First-principles data

* tetragonal MgMnFeS3 (space group P4/nmm, no. 129): r²SCAN+rVV10 cell volume per atom 17.4 Å3/atom